M'-TbTaO4 | r2SCAN, with a core hole | site-averaged oxygen 1s XPS binding energy calculated with a core hole 527.92 eV | maximum O 1s BE difference between sites 0.33 eV
orthorhombic K2UO3(O2) in Immm, no. 71, element: O | r2SCAN, with a core hole | site-averaged oxygen 1s XPS binding energy calculated with a core hole 529.60 eV | maximum O 1s BE difference between sites 2.86 eV